With r2SCAN + SOC, we obtain for ordered MnSe1.5S0.5 (P-3m1, #164) a magnetic anisotropy field of 3.5 T, a magnetic hardness parameter of 1.74, a bound on the energy product of 67 kJ/m³ and a spin magnetisation of 0.58 T.